Simulation summary

Hf4Ir2Co (R-3m) | PET-OMat-S (machine-learned potential) | incompressibility 163 GPa